cesium rubidium silver antimonide (CsRb2Ag3Sb2) (space group No. 166) by r2SCAN+rVV10 => CBM effective mass 0.33 mₑ
C5H8ClN3 (space group No. 12) by r2SCAN+rVV10 => CBM effective mass 3.80 mₑ
davemaoite (CaSiO3) (space group No. 221), at 6 GPa by HSE => CBM effective mass 0.39 mₑ
Ag3BiS3 (space group R3c) by r²SCAN => CBM effective mass 0.47 mₑ
Mg2TaN3 (space group C2/c), -0.75% uniaxial strain along [010] by mBEEF => CBM effective mass 0.64 mₑ
thallium silver fluoride (Tl3AgF6) (space group No. 12) by r²SCAN => CBM effective mass 4.60 mₑ
magnesium gold gallium sulfide (Mg2AuGaS4) (space group No. 121) by GGA-PBEsol => CBM effective mass 0.18 mₑ
lithium copper chloride (Li6CuCl8) (space group No. 139) by r²SCAN => CBM effective mass 5.70 mₑ
lithium lanthanum indium chloride (LiLaIn2Cl6) (space group No. 12) by r2SCAN+rVV10 => CBM effective mass 0.58 mₑ
YAgO2 (space group R-3m) by r²SCAN => CBM effective mass 0.65 mₑ
Ca2Ga4SO7 (space group No. 160) by WC => CBM effective mass 0.28 mₑ
Bi12GeO20 (space group I23) by r²SCAN => CBM effective mass 0.80 mₑ